Calculations on Cd₂S₂Se₃TeZn₄ in Cm with DFT-HSE06 yield a shortest bond length from Se to its first coordination sphere of 2.456 Å and a longest Se–X distance (X = first-shell neighbor) of 2.685 Å.